DFT results

Within r²SCAN+rVV10, averaged at 300 K, RbHgSeBr [C222_1] is found to have an average effective mass of holes of 1.64 m0.